First-principles data

At the r²SCAN level, Sc4MgRh2 (space group R-3m) shows an energy of formation of -0.56 eV/atom.